Simulation summary

According to PBEsol, IrNbMo$_{2}$ (#131) has a min. optical phonon freq. at Γ (imag. as negative) of 67.06 cm-1.
At the PBEsol level, GeSi$_{5}$C$_{2}$ (#25) (+3.6% uniaxial strain along [100]) (remark: doubtful: it relaxed to a cell whose proportions differ from the given one's by over 8%) shows a min. optical phonon freq. at Γ (imag. as negative) of 94.62 cm-1.
According to rVV10, cinnabar (HgS) (P3221) (+1.5% shear strain between [0001] and [1-100]) has a min. optical phonon freq. at Γ (imag. as negative) of 35.17 cm-1.
According to HSE06, Cd$_{2}$Ru (#123) has a min. optical phonon freq. at Γ (imag. as negative) of 72.34 cm-1.
At the SevenNet-0 (machine-learned potential) level, Zn$_{3}$YN$_{3}$ (#194) shows a min. optical phonon freq. at Γ (imag. as negative) of 50.37 cm-1.
According to PET-OMAD-S (machine-learned potential), Ag$_{2}$Au$_{2}$CaBa (#164) has a min. optical phonon freq. at Γ (imag. as negative) of 50.66 cm-1.
According to SevenNet-0 (machine-learned potential), InAlRbCsO$_{4}$ (#10) has a min. optical phonon freq. at Γ (imag. as negative) of -128.5 cm-1.
According to PET-OMat-S (machine-learned potential), cooperite (platinous sulfide) has a min. optical phonon freq. at Γ (imag. as negative) of 106.7 cm-1.
At the SevenNet-0 (machine-learned potential) level, AuTaTi (#129) shows a min. optical phonon freq. at Γ (imag. as negative) of 52.34 cm-1.
According to r2SCAN, Al$_{2}$Ti$_{5}$ (#12) (at 3 GPa) has a min. optical phonon freq. at Γ (imag. as negative) of 166.4 cm-1.
According to r2SCAN+D3(BJ), TeCl3 (Cm) (at 2 GPa) has a min. optical phonon freq. at Γ (imag. as negative) of 54.38 cm-1.
At the PET-OMAD-S (machine-learned potential) level, PtSrAs$_{2}$ (#10) shows a min. optical phonon freq. at Γ (imag. as negative) of 79.83 cm-1.